DFT results

Formula & Space group & Functional & avg. Bader vol. (Na) [Å³] & avg. Bader vol. (Ca) [Å³] & avg. Bader vol. (Tl) [Å³] & avg. Bader vol. (Sn) [Å³] \\
\hline
cubic NaCaTlSn & #216 & r2SCAN & 9.7 & 15.7 & 38.0 & 47.6 \\